When Ba3Ce2O5F2 in I4/mmm is calculated with HSE06, the calculated band gap Eg is 1.49 eV.